Computed values

## orthorhombic ZrCrP (Pnma, #62)
r²SCAN results
density of states at the Fermi energy: 0.26 per eV per atom

## rhombohedral Hf2VMn3 (R-3m, #166)
r²SCAN results
density of states at the Fermi energy: 0.62 per eV per atom